Simulation summary

linear response in PBEsol run on ScRh3B (Pm-3m) finished: total EPC strength = 0.29
linear response in PBEsol run on CaLaSi4 (I-4m2) finished: total EPC strength = 0.46